With AMSET (on r2SCAN's bands), we obtain for iron arsenic sulfide in P2$_1$/c, #14 a μ$_e$ in the photodiode of 23.5 cm2/V·s and a hole mobility in the photodiode of 27.8 cm2/V·s. With AMSET (on r2SCAN's bands), we obtain for Ag$_2$Al$_2$TeSe$_3$ in C2, #5 a μ$_e$ in the photodiode of 340.7 cm2/V·s and a hole mobility in the photodiode of 26.6 cm2/V·s. Calculations on ZnAl$_2$GeN$_4$ in Pmn2$_1$, #31 (wavelength: 193, thickness: 2000, diameter: 80, bias: 5, gap: HSE06, bands: semilocal) with AMSET (on r2SCAN's bands) yield a μ$_e$ in the photodiode of 773.9 cm2/V·s and a hole mobility in the photodiode of 38.1 cm2/V·s. Calculations on ordered Ga$_{0.5}$Al$_{0.5}$N in Pmc2$_1$, #26 (wavelength: 193, thickness: 2000, diameter: 80, bias: 5, gap: HSE06, bands: semilocal) with AMSET (on r2SCAN's bands) yield a μ$_e$ in the photodiode of 955.8 cm2/V·s and a hole mobility in the photodiode of 42.2 cm2/V·s. Calculations on NaInS2 in R-3m (wavelength: 250, thickness: 2000, diameter: 50, bias: 3, gap: HSE06, bands: semilocal) with AMSET (on r2SCAN's bands) yield a μ$_e$ in the photodiode of 46.0 cm2/V·s and a hole mobility in the photodiode of 12.2 cm2/V·s. Calculations on Y2MgCS2 in P-3m1, No. 164 (wavelength: 850, thickness: 600, diameter: 5, bias: 1.2, gap: HSE06, bands: hse06) with AMSET (on HSE06's bands) yield a μ$_e$ in the photodiode of 142.6 cm2/V·s and a hole mobility in the photodiode of 18.6 cm2/V·s. With AMSET (on r2SCAN's bands), we obtain for pyrochlore yttrium pyrogermanate in Fd-3m, #227 a μ$_e$ in the photodiode of 147.5 cm2/V·s and a hole mobility in the photodiode of 10.5 cm2/V·s.